According to rVV10, a nanosheet of PtSe₄Zr (space group No. 12) (2 layers thick) has a cleavage energy of 0.4 J/m2.
At the r²SCAN level, GaPt₄Sc₂Si₃ (space group No. 115) shows a wavelength (dip in reflectance) of 510 nm and a reflectance (dip in reflectance) of 42 %.
At the r²SCAN level, Mo3Ru (space group Immm) shows a formation energy of 0.1 eV/atom.
At the r²SCAN level, Ba₃Mg₂O₉Pu (space group No. 164) shows a formation energy of -2.8 eV/atom.
According to r²SCAN, Ti2Bi (space group Cmcm) has a plasma frequency of 2.21 eV, a rms Fermi velocity of 2.15 ×10⁵ m/s, a resistivity times mean free path of 23.3 ×10⁻¹⁶ Ω m², a lowest plasma frequency of 2.00 eV, a highest plasma frequency of 2.45 eV and a resistivity times mean free path along best axis of 17.9 ×10⁻¹⁶ Ω m².
At the r²SCAN+rVV10 level, Ba₈SSe₃Te₄ (space group No. 166) (300 K) shows a cubic forces at classical thermal displacements percent of harmonic of 20 and a four phonon percent of heat carrying phonons scattering of 10.
At the r²SCAN+rVV10 level, In2SeS2 (space group I41md) (at 300 K) shows a median free path (heat carriers) of 29 nm, a median speed (heat carriers) of 1.4 km/s and a median lifetime (heat carriers) of 22 ps.
According to RPBE, the (001) surface plane of BaRu₄Sn₆ (space group No. 121) has a surface energy of 0.9 J/m2.
According to GGA-PBE, fcc Ni has an elastic constant C33 of 280 GPa, an elastic constant C44 of 131 GPa and an elastic constant C66 of 131 GPa. Measurements on it find a C44 of 123.5 GPa (single crystal, 298 K).
At the r²SCANh level, Ga₇La₂₄LuO₄₈ (space group No. 8) shows a calculated band gap of 5.2 eV.
According to HSE06, CaLaO₆SrTa (space group No. 8) has a volume of 15 Å³/atom.
According to r²SCAN, matlockite-type ClGdO (600 K) has a lattice thermal conductivity of 2.7 W/(m K), an isotopically pure lattice thermal conductivity of 2.7 W/(m K), a lattice thermal conductivity in 100 nm grains of 2.4 W/(m K), a lattice thermal diffusivity of 1.2 mm²/s, an isochoric heat capacity of 2.29 MJ/(m³ K) and a heat capacity weighted anharmonic linewidth percent of frequency of 5.2.
According to r²SCAN, a statistically disordered mixed crystal of MoₓW₁₋ₓO₃ (x = 0.125) (space group No. 14) has a mixing energy of 1.2 meV/atom, an interaction parameter of 0.046 eV per shared site, a density of 6.84 g/cm³ and a volume above Vegard's law of -0.1 %.
At the r²SCAN level, CuSScSe₂Sr (space group No. 63) shows a gap slope with pressure of -22.4 meV/GPa, a calculated gap slope with log volume of 1.40 eV, a calculated least direct gap slope with log volume of 0.15 eV and a hydrostatic bulk modulus of 62.4 GPa.
At the the RPA on formation and cohesion (on r²SCAN's orbitals) level, antiperovskite InNNi₃ shows a cohesive energy by the RPA of 4.10 eV per atom.
According to r²SCAN, EuH₂K₃O₁₀Si₃ (space group No. 62) has an electron mass (along a) of 6.6 m_e and an electron mass (along c) of 15 m_e.
According to LDA, AsTa (space group No. 189) has a density of states within about 0.2 eV of the Fermi level of 0.453 states/eV per atom.
According to r²SCAN, C₂Sb₃Y₇ (space group No. 65) has a states at the Fermi level per eV per atom of its element (Y 4d) of 0.74, a states at the Fermi level per eV per atom of its element (C 2p) of 0.13, a states at the Fermi level per eV per atom of its element (Sb 5s) of 0.018 and a states at the Fermi level per eV per atom of its element (Sb 5p) of 0.11.
According to r²SCAN + SOC, Co₃Hf₂Zn₂ (space group No. 12) has a magnetic anisotropy constant of 0.96 MJ/m³, a magnetic anisotropy energy of 0.20 meV per magnetic atom, a magnetic anisotropy field of 6.7 T, a magnetic hardness parameter of 3.07, a bound on the energy product of 26 kJ/m³ and a spin magnetisation of 0.36 T.
According to r²SCAN+rVV10, Cl₆EuLiTl₂ (space group No. 14) has an energy above hull of 52 meV/atom, a cohesive energy of 3.52 eV/atom, a density of 4.87 g/cm³ and a formation energy with spin-orbit coupling of -1.830 eV/atom.
According to r²SCAN+rVV10, BrHg₂ISe (space group No. 12) has an electrons per atom (filled shells, Hg 5d) of 9.9, a band centre from the valence band top (filled shells, Hg 5d) of -6.33 eV, an electrons per atom (filled shells, Se 4p) of 4.7, a band centre from the valence band top (filled shells, Se 4p) of -2.21 eV, an electrons per atom (filled shells, I 5p) of 5.5 and a band centre from the valence band top (filled shells, I 5p) of -1.53 eV.
According to HSE06+D3, Te₃Th (space group No. 11) has a calculated band gap of 0.7 eV.
At the r²SCAN+rVV10 level, the (101̄4) surface plane of calcite CCaO₃ shows a surface energy of 0.6 J/m2. In the lab, it shows a surface energy of 0.23 J/m² (calcite, single crystal, (10-14) face, cleavage).
At the r²SCAN level, Pd4AuBi (space group C2/m) shows a colour CIELAB (L*) of 82, a colour CIELAB (a*) of -1, a colour CIELAB (b*) of 6 and a colour CIELAB (C*) of 6.
At the r²SCAN level, GaLa₂O₆Sc (space group No. 14) (600 K) shows a cubic forces at classical thermal displacements percent of harmonic of 20, a four phonon percent of heat carrying phonons scattering of 10 and a tunnelling percent of conductivity of 27.
According to r²SCAN, Ag₂Pd₂Zn (space group No. 139) has a density of 10.63 g/cm³, an energy above competing phases of -6 meV/atom, a cohesive energy of 3.40 eV/atom and a states at Fermi level of 0.24 per eV per atom.
At the r²SCAN level, CuPSiZr (space group No. 129) shows a phonon energy below which half of the resistivity at 77 K lies of 21 meV.
At the GGA-PBEsol level, Ru4PtNi (space group Cmmm) shows a volume of 13 Å³/atom.
According to r²SCAN+rVV10, Cs2TlMg2Br7 (space group I4/mmm) has a distance to the next valence band of 0.00 eV.
At the optB88-vdW level, the (0001) surface of Nb2V3Mo2 (space group R-3m) (18.7 Å film) shows a work function of 3.6 eV.
At the r²SCAN level, Hf₂PdSb₃ (space group No. 115) shows a unscreened plasma energy of free electrons of 4.03 eV, a least unscreened plasma energy over polarisations of 1.75 eV, a lowest plasmon of 16.96 eV, a plasmonic quality −ε1/ε2 at 633 nm of 0.15, a sunlight absorbed by an opaque piece of 45 % and a daylight through a 10 nm film of 30 %.
At the r²SCAN+rVV10 shifted to the HSE06 gap level, H₅In₂Re (space group No. 107) shows a refractive index at 589 nm (across c) of 3.55 and a refractive index at 589 nm (along c) of 2.61.